Calculated properties

[r²SCAN+rVV10] LaRhSb (P63/mmc): ΔE_hull = 42 meV atom⁻¹, cohesive energy = 5.35 eV atom⁻¹, N(EF) = 1.13 per eV per atom, bare Sommerfeld coefficient = 7.98 mJ/(mol K²), ρ = 8.12 g/cm^3, DFT+SOC formation energy = -1.062 eV atom⁻¹; vs observed: LaRhSb (Pnma): Sommerfeld coefficient = 7.71 mJ/(mol K²)
[r²SCAN+rVV10] cadmium(II) telluride (CdTe) (P6₄22): CV at 50 K = 28.2 J/(mol K), CV at 100 K = 41.6 J/(mol K), CV at 200 K = 47.6 J/(mol K), CV at 298 K = 48.8 J/(mol K), CV at 600 K = 49.6 J/(mol K), CV at 1000 K = 49.8 J/(mol K); vs observed: CdTe (F-43m): heat capacity = 11.924 cal/(mol K) (298 K)
[r2SCAN] Pt₂Sc₄Zn (R3̄m): ΔE_hull = 31 meV atom⁻¹, cohesive energy = 5.06 eV atom⁻¹, N(EF) = 0.57 per eV per atom, bare Sommerfeld coefficient = 9.45 mJ/(mol K²), ρ = 7.67 g/cm^3, DFT+SOC formation energy = -0.930 eV atom⁻¹
[r²SCAN+U] Ba₃MoNb₂O₉ (P3̄m1): CV at 50 K = 56 J/(mol K), CV at 100 K = 142 J/(mol K), CV at 200 K = 255 J/(mol K), CV at 298 K = 306 J/(mol K), CV at 600 K = 354 J/(mol K), CV at 1000 K = 366 J/(mol K)